Formula	Space group	Method	Remark	Result
beta-Mg3As2	-	PBEsol	-	conventional cell volume 105.2 Å³; number of atoms in the cell 5
Hf3Zr2ScCoBi2	Ama2, no. 40	PBEsol	-	conventional cell volume (Z = 4) 757.7 Å³
KMgZnBO3Br2	R3, no. 146	SevenNet-l3i5 (machine-learned potential)	-	conventional cell volume (hexagonal axes) 643.3 Å³; number of atoms in the cell 27
Hf2Pt3Au	P4mm, no. 99	r2SCAN	-	conventional cell volume (6 atoms) 104.5 Å³
CoAu3AgCd3	P4mm, no. 99	WC	-	conventional cell volume 135.7 Å³; number of formula units Z 1
ZrTiSi2	Pmc21	PBEsol	-	conventional cell volume 128.1 Å³; number of atoms in the cell 8
Zn3SeS2	Imm2, no. 44	r2SCAN	-	conventional cell volume 247.0 Å³; number of formula units Z 2
Rb2In2(Te4O10)(TeO3)2	P-1	r2SCAN	-	conventional cell volume (26 atoms) 461.8 Å³
SrPt2In2	I4/mmm, no. 139	MS-B86bl	-	conventional cell volume 232.0 Å³; number of atoms in the cell 10
ScSbMn2O6	R3, no. 146	HSE06	not the ground state	conventional cell volume (hexagonal axes, 30 atoms) 346.6 Å³; volume per atom 11.55 Å³
bcc Li	-	PET-OMAD-S (machine-learned potential)	-	conventional cell volume 40.47 Å³; number of atoms in the cell 2
TbMn4Al8	I4/mmm, no. 139	r2SCAN	-	conventional cell volume 402.5 Å³; number of formula units Z 2
TiWMn4	F-43m, no. 216	r2SCAN-L	-	conventional cell volume (24 atoms) 296.7 Å³
rock-salt YN	-	SevenNet-l3i5 (machine-learned potential)	-	conventional cell volume (Z = 4) 119.2 Å³
WReS3Se	P3m1	PBE+D3(BJ)	-	conventional cell volume (6 atoms) 107.5 Å³
CaAg	Cmcm	LDA	-	conventional cell volume 196.9 Å³; number of atoms in the cell 8